AsSBr in P2_1/m, #11 by rVV10 => lowest q = 0 optical phonon frequency ν_opt (minus sign if imaginary) 31.78 cm-1
Ge(001)/TiZn3 interface by r2SCAN meta-GGA => interface energy per unit area 0.65 J m⁻²
Co87P13 metallic glass by r2SCAN meta-GGA (remark: a learned potential made the glass) => harmonic lattice specific heat C_V at 100 K 0.237 J/(g K), harmonic lattice specific heat C_V at 150 K 0.324 J/(g K), harmonic lattice specific heat C_V at 200 K 0.369 J/(g K), harmonic lattice specific heat C_V at 250 K 0.395 J/(g K), harmonic lattice specific heat C_V at 300 K 0.411 J/(g K), harmonic lattice specific heat C_V at 400 K 0.428 J/(g K)
PbSrBiSbO6 in F-43m by DFT (PBEsol) => direction-averaged hole mass m_h (harmonic mean) 0.643 m_e
HfMgO3 in R3c, #161 by r2SCAN+U => mass density 7.33 g/cm^3, E_hull (compound itself excluded from the hull) 32 meV/atom
Cd2K6O5 in Cm, #8 by r2SCAN meta-GGA => energy separation ΔE to the next valence band 0.11 eV
monoclinic HfO2 in P2_1/c, #14, tin dopant on a hafnium site (Sn_{Hf}) by HSE06 hybrid DFT => metastable (0/−) acceptor level above the valence band 4.76 eV, metastable (0/−) acceptor level below the conduction band 0.92 eV, metastable (−/2−) double acceptor level above the valence band 4.31 eV, metastable (−/2−) double acceptor level below the conduction band 1.37 eV
rhombohedral GeTe(11-20) deposited on cubic CrN(100) by r2SCAN+rVV10 => ideal work of separation (W_sep) 0.877 J m⁻², smallest cross-interface atomic separation 2.61 Å, interface dipole 0.403 eV
RhCdTlCl6 in P312, #149 by r2SCAN+rVV10 => m_e* in the ab plane 1.7 m_e, c-axis electron effective mass 1.1 m_e
RhNi4Y in Cmmm, #65 by r2SCAN meta-GGA => Curie point T_c 258 K, MFA critical temperature T_c 371 K, paramagnetic Curie–Weiss temperature 369 K, magnon energy bandwidth 666 meV
VCu3Se2S2 in Cmm2, #35 by r2SCAN meta-GGA => bulk-to-shear modulus ratio 1.67, longitudinal speed of sound 4.08 km/s, speed of sound (transverse waves) 2.35 km/s, average acoustic velocity 2.61 km/s, θ_D 284 K, minimum phonon thermal conductivity 0.65 W m-1 K-1
AuPdPtHf in I-4m2, #119 by HSE06 hybrid DFT => c13 157.7 GPa, c33 305.2 GPa, c44 104.6 GPa, Poisson's ratio (Voigt–Reuss–Hill average) 0.315, polycrystalline longitudinal sound velocity 4.305 km/s, polycrystalline transverse sound velocity 2.238 km/s
PtIrSe4 in P2/m by r2SCAN+rVV10 => calculated energy gap 0.0 eV
orthorhombic HfSrO3 in Pnma, #62 by r2SCAN meta-GGA => bulk-to-shear modulus ratio 1.73, longitudinal speed of sound 6.22 km/s, speed of sound (transverse waves) 3.56 km/s, average acoustic velocity 3.95 km/s, θ_D 492 K, minimum phonon thermal conductivity 1.3 W m-1 K-1; vs lab value: longitudinal speed of sound 6118 m/s (orthorhombic perovskite, ceramic, 298 K, 91% dense, ultrasonic pulse-echo), transverse speed of sound 3531 m/s, or 3.531 km/s (orthorhombic perovskite, ceramic, 298 K, 91% dense, ultrasonic pulse-echo), Debye temperature 490 K (orthorhombic perovskite, ceramic, from elastic constants, 91% dense, ultrasonic pulse-echo)
SnSb4O12 in I4/mmm by r2SCAN meta-GGA => bulk-to-shear modulus ratio 1.91, longitudinal speed of sound 6.73 km/s, speed of sound (transverse waves) 3.74 km/s, average acoustic velocity 4.16 km/s, θ_D 531 K, minimum phonon thermal conductivity 1.4 W m-1 K-1
Ge4TeSe3 in Pmn2_1, #31 by r2SCAN + spin-orbit coupling (remark: The undoped crystal's own electrons and holes change the coefficient by 10 μV/K or more up to 10¹⁸ per cm³ at 600 K and up to 10¹⁹ at 900 K, and the second set's often at heavier doping and lower temperature too. Those values hang on the gap, and on giving electrons and holes the same relaxation time. r2SCAN usually makes a gap too narrow. HSE06 gives these bands a gap of 0.81 eV) => undoped Seebeck coefficient α at 300 K (scattering rate ∝ DOS) 522 μV K⁻¹, undoped Seebeck coefficient α at 600 K (scattering rate ∝ DOS) 145 μV K⁻¹, undoped Seebeck coefficient α at 900 K (scattering rate ∝ DOS) 59 μV K⁻¹
Ti2Hf in P6/mmm, #191 by DFT (PBEsol) => lowest q = 0 optical phonon frequency ν_opt (minus sign if imaginary) 133.5 cm-1, phonon-limited in-plane resistivity ρ_ab at 300 K 41.26 μΩ·cm, phonon-limited electrical resistivity ρ_c at 300 K 54.92 μΩ·cm, electronic mean free path ℓ at 300 K 3.522 nm
RhFeAs4 in P2/m, #10 by r2SCAN meta-GGA => avg. Bader charge (Fe) 0.34 e, avg. Bader charge (Rh) -0.10 e, avg. Bader charge (As) -0.06 e
rhombohedral B4C by r2SCANh => θ_D 1481 K; vs lab value: Debye temperature 1300 K (rhombohedral)
Y2CI2 in P-3m1, #164 by r2SCAN+rVV10 => volume per atom 27 Å3/atom
Fe3Si in P6_3/mmc, #194 by r2SCAN meta-GGA => Im ε_inter at ħω = 0.5 eV 62, Im ε_inter at ħω = 0.75 eV 42, Im ε_inter at ħω = 1 eV 29, Im ε_inter at ħω = 1.25 eV 24, Im ε_inter at ħω = 1.5 eV 21, Im ε_inter at ħω = 2 eV 24
In2SrP2 in P6_3/mmc, #194, nitrogen dopant on a phosphorus site (N_{P}) by r2SCAN+rVV10 with HSE06 band edges => (0/−) acceptor level above the valence band 0.99 eV, (0/−) acceptor level below the conduction band 0.02 eV
CoLiNa2H6 in Fm-3m, #225 by r2SCAN+SOC => calculated energy gap 2.5 eV
InGeS in P3m1, #156, (10-15) surface plane by r2SCAN+rVV10 (remark: perhaps lowered by a distortion) => specific surface energy 0.6 J m⁻²